Q: What does HSE06, on the structure from r²SCANh give for LN-type zinc metatitanate?
A: The ε$_{∞}$ (HSE06) is 4.96.